Formula, Space group, Functional, Result
PuZrF6, "R-3m, #166", r2SCAN+U, ⟨q_Bader⟩(Pu) 1.87 e; ⟨q_Bader⟩(Zr) 2.82 e; ⟨q_Bader⟩(F) -0.78 e
Y3(BO3)S3, "P-1, #2", DFT (r2SCAN), ⟨q_Bader⟩(Y) 2.14 e; ⟨q_Bader⟩(B) 2.41 e; ⟨q_Bader⟩(O) -1.58 e; ⟨q_Bader⟩(S) -1.36 e
Cs2Hg2P2Se6, "C2/m, #12", r2SCAN+rVV10, ⟨q_Bader⟩(Cs) 0.81 e; ⟨q_Bader⟩(Hg) 0.23 e; ⟨q_Bader⟩(P) 0.42 e; ⟨q_Bader⟩(Se) -0.49 e
Li4Ni3Cr3Te2O16, "Cm, #8", r2SCAN+U, ⟨q_Bader⟩(Li) 0.90 e; ⟨q_Bader⟩(Ni) 1.35 e; ⟨q_Bader⟩(Cr) 1.90 e; ⟨q_Bader⟩(Te) 3.36 e; ⟨q_Bader⟩(O) -1.25 e
PtAu2F8, P-1, r2SCAN+rVV10, ⟨q_Bader⟩(Pt) 2.05 e; ⟨q_Bader⟩(Au) 1.17 e; ⟨q_Bader⟩(F) -0.55 e
C6H4IN3, "P21/c, #14", r2SCAN+rVV10, ⟨q_Bader⟩(C) 0.18 e; ⟨q_Bader⟩(H) 0.10 e; ⟨q_Bader⟩(N) -0.58 e; ⟨q_Bader⟩(I) 0.29 e
Rb4PbU3O12, "Im-3m, #229", DFT (r2SCAN), ⟨q_Bader⟩(Rb) 0.86 e; ⟨q_Bader⟩(Pb) 1.48 e; ⟨q_Bader⟩(U) 2.97 e; ⟨q_Bader⟩(O) -1.15 e
Pd3AuGa2, "Ibam, #72", DFT (r2SCAN), ⟨q_Bader⟩(Pd) -0.29 e; ⟨q_Bader⟩(Au) -0.40 e; ⟨q_Bader⟩(Ga) 0.63 e
La2Fe4Co13, "R3m, #160", DFT (r2SCAN), ⟨q_Bader⟩(La) 1.43 e; ⟨q_Bader⟩(Fe) 0.11 e; ⟨q_Bader⟩(Co) -0.25 e
CaCu4Au8, "I4/mmm, #139", DFT (r2SCAN), ⟨q_Bader⟩(Ca) 1.50 e; ⟨q_Bader⟩(Cu) 0.30 e; ⟨q_Bader⟩(Au) -0.34 e
YCoC2, "Cc, #9", DFT (r2SCAN), ⟨q_Bader⟩(Y) 1.87 e; ⟨q_Bader⟩(Co) 0.12 e; ⟨q_Bader⟩(C) -0.99 e
YNi3Zn2, "Cmmm, #65", DFT (r2SCAN), ⟨q_Bader⟩(Y) 1.69 e; ⟨q_Bader⟩(Ni) -0.49 e; ⟨q_Bader⟩(Zn) -0.11 e
B2 TiOs, -, DFT (r2SCAN), ⟨q_Bader⟩(Ti) 1.53 e; ⟨q_Bader⟩(Os) -1.53 e
Ti4NiC2, "Cmcm, #63", DFT (r2SCAN), ⟨q_Bader⟩(Ti) 1.47 e; ⟨q_Bader⟩(Ni) -1.82 e; ⟨q_Bader⟩(C) -2.03 e
Tl2PdI2Br4, "C2/m, #12", r2SCAN+rVV10, ⟨q_Bader⟩(Tl) 0.70 e; ⟨q_Bader⟩(Pd) 0.55 e; ⟨q_Bader⟩(I) -0.18 e; ⟨q_Bader⟩(Br) -0.40 e
Ti4Ta2Nb5, "P-1, #2", DFT (r2SCAN), ⟨q_Bader⟩(Ti) 0.81 e; ⟨q_Bader⟩(Ta) -0.63 e; ⟨q_Bader⟩(Nb) -0.40 e
Y6BiP3Se2, "C2/m, #12", DFT (r2SCAN), ⟨q_Bader⟩(Y) 1.79 e; ⟨q_Bader⟩(Bi) -1.66 e; ⟨q_Bader⟩(P) -2.02 e; ⟨q_Bader⟩(Se) -1.50 e
PdPt5, P4/mmm, DFT (r2SCAN), ⟨q_Bader⟩(Pd) 0.13 e; ⟨q_Bader⟩(Pt) -0.03 e
C18H10Cl2N4O4, "P-1, #2", r2SCAN+rVV10, ⟨q_Bader⟩(C) 0.50 e; ⟨q_Bader⟩(H) 0.11 e; ⟨q_Bader⟩(O) -1.14 e; ⟨q_Bader⟩(N) -1.28 e; ⟨q_Bader⟩(Cl) -0.24 e
Rb6Ge2O7, P21/c, DFT (r2SCAN), ⟨q_Bader⟩(Rb) 0.84 e; ⟨q_Bader⟩(Ge) 2.36 e; ⟨q_Bader⟩(O) -1.39 e
BaInGa2Sn, "Imm2, #44", DFT (r2SCAN), ⟨q_Bader⟩(Ba) 1.28 e; ⟨q_Bader⟩(In) -0.10 e; ⟨q_Bader⟩(Ga) -0.30 e; ⟨q_Bader⟩(Sn) -0.59 e
C9H9FN2O, "P-1, #2", r2SCAN+rVV10, ⟨q_Bader⟩(C) 0.29 e; ⟨q_Bader⟩(H) 0.12 e; ⟨q_Bader⟩(O) -1.24 e; ⟨q_Bader⟩(N) -0.85 e; ⟨q_Bader⟩(F) -0.70 e
Tl2MnU2Se6, "C2/m, #12", r2SCAN+rVV10, ⟨q_Bader⟩(Tl) 0.59 e; ⟨q_Bader⟩(Mn) 1.20 e; ⟨q_Bader⟩(U) 1.93 e; ⟨q_Bader⟩(Se) -1.04 e
K3MnCl6, "P21/c, #14", r2SCAN+U+rVV10, ⟨q_Bader⟩(K) 0.86 e; ⟨q_Bader⟩(Mn) 1.63 e; ⟨q_Bader⟩(Cl) -0.70 e